Pt31GeS32 in Imm2 / a learned potential, harmonic, on a structure that the potential relaxed and DFT didn't / upper-to-lower edge frequency ratio of the lowest phonon band gap (machine-learning potential, 1 if no gap) 1.49 / zero-point energy from a machine-learned potential 47.7 meV per atom / S_vib (298 K, MLIP) 1747 J/(mol K)
TiNi12Zn3 in P4/mmm / r2SCAN meta-GGA / energy above the hull (EAH) 11 meV per atom / E_coh 4.26 eV/atom / N(EF) 0.64 per eV per atom / unenhanced Sommerfeld coefficient γ 24.0 mJ/(mol K²) / D_calc 8.86 g/cm3
MgGaSn in P-1, #2 / r2SCAN meta-GGA / energy above the hull (EAH) 120 meV per atom / E_coh 2.63 eV/atom / N(EF) 0.31 per eV per atom / unenhanced Sommerfeld coefficient γ 2.19 mJ/(mol K²) / D_calc 5.20 g/cm3 / formation energy per atom including spin-orbit coupling -0.021 eV/atom
SmAsO4 in I41/a, #88 / r2SCAN meta-GGA / phonon entropy at 50 K 6.6 J/(mol K) / phonon entropy at 100 K 27.0 J/(mol K) / phonon entropy at 200 K 73.2 J/(mol K) / phonon entropy at 298 K 112.2 J/(mol K) / phonon entropy at 600 K 199.2 J/(mol K) / phonon entropy at 1000 K 271.2 J/(mol K)
La4NiAl12 in Im-3m / r2SCAN meta-GGA / energy above the hull (EAH) 114 meV per atom / E_coh 4.15 eV/atom / N(EF) 0.28 per eV per atom / unenhanced Sommerfeld coefficient γ 11.1 mJ/(mol K²) / D_calc 4.44 g/cm3
Ca2Ni3O8 in C2/m, #12 / r2SCAN+U / heat capacity Cv at 50 K 17 J/(mol K) / heat capacity Cv at 100 K 68 J/(mol K) / heat capacity Cv at 200 K 168 J/(mol K) / heat capacity Cv at 298 K 230 J/(mol K) / heat capacity Cv at 600 K 295 J/(mol K) / heat capacity Cv at 1000 K 313 J/(mol K)
LiTa11Si24 in C2, #5, element: Li / r2SCAN, harmonic / high-to-low edge ratio of the lowest-lying vibrational band gap at the r2SCAN level (1 if no gap opens) 1.06 / ZPVE (r²SCAN) 48.2 meV per atom / r²SCAN-calculated S_vib at 298 K 835 J/(mol K) / mean vibration frequency of lithium atoms with the r²SCAN meta-GGA 380 cm^-1 / lithium mean force constant ⟨F⟩ calculated with r2SCAN 62 N/m / single-axis r.m.s. atomic displacement √⟨u²⟩ of Li at T = 0 K (r2SCAN meta-GGA) 0.0833 Å
Pd3In with Ni on 5 of 18 Pd sites and Pb on 2 of 6 In sites / r2SCAN meta-GGA (remark: it fails the test of stability) / relative volume of formation -10.60 % / formation enthalpy ΔHf -0.2834 eV/atom / energy above the convex hull of competing phases 0.0978 eV/atom